When NaCu3Se2 [P2/c] is calculated with HSE06 hybrid DFT, the unit cell volume (Z = 2) is 250.4 Å³.

When Sr4BaO5 [R-3m] is calculated with r2SCAN+rVV10, the unit cell volume (hexagonal axes) is 1054 Å³ and the number of formula units Z is 6.

We ran HSE06 hybrid DFT on K3Ta3O6(BO3)2 [P-62m] and found that its unit cell volume is 261.6 Å³ and its number of atoms in the cell is 20.

When Ta2TiB4 [Immm] is calculated with r2SCAN meta-GGA, the unit cell volume (Z = 2) is 141.3 Å³ and the volume per atom is 10.09 Å³.

We ran GAM on HfZr2 [P-62m] and found that its unit cell volume (Z = 2) is 140.7 Å³ and its volume per atom is 23.45 Å³.

We ran optPBE-vdW on AsScSeTe2 [R-3m] and found that its unit cell volume (hexagonal axes, Z = 6) is 858.7 Å³ and its volume per atom is 28.62 Å³.

We ran SevenNet-l3i5 (machine-learned potential) on Li2NaSb [Fm-3m] and found that its unit cell volume (16 atoms) is 320.3 Å³.

We ran r2SCAN+U on Ag3Mn2F7 [Cm] and found that its unit cell volume is 328.8 Å³ and its number of atoms in the cell is 24.

When Sn4Cd2Te3S3 [Amm2] is calculated with PET-OMat-S (machine-learned potential), the unit cell volume is 670.4 Å³, the number of formula units Z is 2 and the volume per atom is 27.93 Å³.

When Cd6S5Se [P-4m2] is calculated with PET-OMAD-S+D3(BJ) (machine-learned potential), the unit cell volume is 294.5 Å³, the number of formula units Z is 1 and the volume per atom is 24.54 Å³.

We ran r2SCAN+U on MoMn2O6 [C2/m] and found that its unit cell volume (Z = 2) is 215.1 Å³.

When Na3PSe3S [R3m] is calculated with r2SCAN+rVV10, the unit cell volume (hexagonal axes) is 554.6 Å³ and the number of formula units Z is 3.

We ran r2SCAN+rVV10 on Rb2BiCl4F [Cmcm] and found that its unit cell volume (32 atoms) is 996.2 Å³ and its volume per atom is 31.13 Å³.

We ran HSEsol on Cd2RaAs2 [I4/mmm] and found that its unit cell volume (Z = 2) is 264.2 Å³.

When IrCr3 [Pm-3m] is calculated with BEEF-vdW, the unit cell volume is 50.20 Å³, the number of atoms in the cell is 4 and the volume per atom is 12.55 Å³.

We ran DFT (PBEsol) on body-centered cubic Zr and found that its unit cell volume (2 atoms) is 43.41 Å³ and its volume per atom is 21.70 Å³.

We ran DFT (PBEsol) on In5N2PAs2 [Imm2] and found that its unit cell volume (Z = 2) is 433.8 Å³ and its volume per atom is 21.69 Å³.

We ran DFT-LDA on GaInCu2Se4 [I-4] and found that its unit cell volume (16 atoms) is 357.7 Å³.

We ran HSE06 hybrid DFT on Pb3InAg4Ba2 [P-4m2] and found that its unit cell volume is 284.9 Å³, its number of atoms in the cell is 10 and its volume per atom is 28.49 Å³.

We ran HSEsol on CaCd15Ge15SiAs32 [P1] and found that its unit cell volume (Z = 1) is 1578 Å³.

We ran r2SCAN meta-GGA on Zn10ScCa [Pmmm] and found that its unit cell volume (12 atoms) is 195.5 Å³ and its volume per atom is 16.29 Å³.

We ran rev-vdW-DF2 on Bi3S3O2 [I4/mmm] and found that its unit cell volume is 666.9 Å³ and its number of atoms in the cell is 32.

When Nb5TaAs3P3 [Cm] is calculated with r2SCAN meta-GGA, the unit cell volume is 400.9 Å³ and the number of formula units Z is 2.

When Rh3PdCa2Ge2P2 [C2] is calculated with BEEF-vdW, the unit cell volume is 350.6 Å³ and the number of atoms in the cell is 20.

We ran r2SCAN meta-GGA on PbBa2O3 [P213] and found that its unit cell volume is 564.7 Å³ and its number of formula units Z is 4.

We ran r2SCAN+rVV10 on Sr2Ni2As2N [C2/m] and found that its unit cell volume is 260.1 Å³ and its number of formula units Z is 2.

When SnCd2Se2S2 [P1] is calculated with PET-OMAD-S (machine-learned potential), the unit cell volume is 183.7 Å³ and the number of atoms in the cell is 7.

When RhCoAl2 [P4/mmm] is calculated with DFT (PBE), the unit cell volume (Z = 1) is 50.38 Å³.

When Cs2RbHgF5 [P4mm] is calculated with r2SCAN meta-GGA, the unit cell volume is 208.5 Å³, the number of formula units Z is 1 and the volume per atom is 23.17 Å³.

We ran r2SCAN+rVV10 on Tc2SnF8 [C2/m] and found that its unit cell volume is 315.7 Å³ and its number of atoms in the cell is 22.

When ZrHfSeO5 [Pm] is calculated with optPBE-vdW, the unit cell volume is 110.9 Å³ and the number of atoms in the cell is 8.

When Sn14Ni16Zr15Sb2 [I-42m] is calculated with r2SCAN meta-GGA, the unit cell volume (94 atoms) is 1820 Å³.